DFT results

Calculations on Co3Ge2S2 in R-3m, rhombohedral with GGA-PBEsol yield a unit cell volume (hexagonal axes, 21 atoms) of 277.9 Å³ and a volume per atom of 13.23 Å³.